r2SCAN predicts that trigonal intermetallic Ni₂Sn₅ (space group P3̄m1, No. 164) has a unit cell volume (Z = 2) of 322.8 Å³ and a volume per atom of 23.06 Å³.

r²SCAN+rVV10 predicts that cubic tungsten carbide (WC) (space group Fm3̄m, No. 225) has a volume of the conventional unit cell (8 atoms) of 82.72 Å³.

PBEsol predicts that hexagonal intermetallic CaMg₂ (space group P6₃/mmc, No. 194) has a cell volume V (12 atoms) of 331.4 Å³ and a volume per atom of 27.61 Å³.

HSE06 gives rhombohedral intermetallic Sr₂PtCd (space group R3m, No. 160) a conventional cell volume (hexagonal axes, 12 atoms) of 441.5 Å³.

PBEsol predicts that trigonal beryllium cadmium telluride (BeCd₅Te₆) (space group P3m1, No. 156) has a cell volume V (12 atoms) of 382.8 Å³.

r²SCAN+D3(BJ) predicts that Nb2Se (space group P4/nmm) has a cell volume of 112.4 Å³ and a number of formula units Z of 2.

PBE predicts that trigonal Cd₂HgS₂Se (space group P3m1, No. 156) has a volume of the unit cell of 164.8 Å³ and a number of formula units Z of 1.

PBEsol gives tetragonal intermetallic MgAg₂Cu (space group I4/mmm, No. 139) a unit cell volume of 124.9 Å³ and a number of formula units Z of 2.

PBEsol predicts that trigonal ordered Mg₀.₁Cd₀.₁Zn₀.₈Se (space group P3m1, No. 156) has a unit cell volume of 466.4 Å³ and a number of atoms in the cell of 20.

PBEsol predicts that Ba2RhNi2 (space group R-3m) has a cell volume (hexagonal axes) of 427.3 Å³ and a number of atoms in the cell of 15.

PET-MAD-S 1.6+D3(BJ) (machine-learned potential) predicts that rhombohedral BiAt₃ (space group R3̄, No. 148) has a cell volume V (hexagonal axes, 24 atoms) of 1060 Å³.

PBEsol gives trigonal Ga₂AlNSb₂ (space group P3m1, No. 156) a unit cell volume (Z = 1) of 136.2 Å³.

PBEsol predicts that cubic intermetallic MgZrIrAl (space group F4̄3m, No. 216) has a volume of the conventional unit cell (16 atoms) of 261.5 Å³.

LDA predicts that tetragonal intermetallic V₂Al (space group I4/mmm, No. 139) has a cell volume V of 80.58 Å³ and a number of formula units Z of 2.

PBEsol predicts that monoclinic LiSbSeS (space group Cc, No. 9) has a unit cell volume (16 atoms) of 341.7 Å³.

PBEsol predicts that Ta3Ti2C5 (space group I4/mmm) has a unit cell volume of 211.9 Å³ and a number of atoms in the cell of 20.

PET-OMAD-S (machine-learned potential) gives rhombohedral lithium tantalum selenide (LiTaSe₃) (space group R3̄c, No. 167) a volume of the unit cell (hexagonal axes, Z = 6) of 657.0 Å³.

PET-OMat-S (machine-learned potential) predicts that orthorhombic GeTe (space group Pnma, No. 62) has a volume of the unit cell of 226.5 Å³ and a number of formula units Z of 4.

r2SCAN predicts that MgGeSe2 (space group R-3m) has a unit cell volume (hexagonal axes, 12 atoms) of 260.2 Å³ and a volume per atom of 21.68 Å³.

r2SCAN predicts that hexagonal Ir₆Ge₂B (space group P6̄2m, No. 189) has a conventional cell volume of 120.8 Å³ and a number of formula units Z of 1.

rVV10 gives tetragonal vanadium selenide (V₅Se₂) (space group I4/mmm, No. 139) a unit-cell volume of 224.1 Å³, a number of formula units Z of 2 and a volume per atom of 16.01 Å³.

PBE predicts that trigonal potassium bismuth arsenide (K₃Bi₄As₃) (space group P3̄, No. 147) has a unit-cell volume of 846.0 Å³ and a number of atoms in the cell of 20.

MACE-MPA-0 (machine-learned potential) predicts that tetragonal lead calcium zirconium oxide (PbCaZr₂O₆) (space group I4̄2m, No. 121) has a unit cell volume of 282.3 Å³ and a number of atoms in the cell of 20.

r2SCAN predicts that cubic dysprosium thulium oxide (DyTm₃O₆) (space group Ia3̄, No. 206) has a unit cell volume of 1138 Å³ and a number of atoms in the cell of 80.

r2SCAN predicts that monoclinic scandium gallium oxide (ScGa₃O₆) (space group Cm, No. 8) has a volume of the unit cell of 222.8 Å³ and a number of formula units Z of 2.

PET-MAD-S 1.6+D3(BJ) (machine-learned potential) predicts that rhombohedral indium gallium sulfide (InGaS₃) (space group R32, No. 155) has a unit-cell volume (hexagonal axes, 30 atoms) of 596.6 Å³ and a volume per atom of 19.89 Å³.

SevenNet-0+D3(BJ) (machine-learned potential) predicts that InPO4 (space group C2221) has a cell volume V (24 atoms) of 362.4 Å³.

HSE06 gives orthorhombic Cu₂CdSiTe₂S₂ (space group Fmm2, No. 42) a unit-cell volume (32 atoms) of 756.6 Å³.

r²SCAN+rVV10 gives orthorhombic GaSeI (space group Pca2₁, No. 29) a unit cell volume (12 atoms) of 383.3 Å³.

PBEsol gives tetragonal barium tantalum zirconium oxide (Ba₂TaZrO₆) (space group P4/mmm, No. 123) a cell volume of 140.9 Å³ and a number of atoms in the cell of 10.

r²SCAN+rVV10 predicts that Ge4S2Se5Te (space group P3m1) has a cell volume V (12 atoms) of 272.3 Å³.

r²SCANh gives rhombohedral lutetium bismuth rhodium oxide (Lu₁₅Bi₁₆RhO₄₈) (space group R3, No. 146) a unit cell volume (hexagonal axes, Z = 3) of 3626 Å³.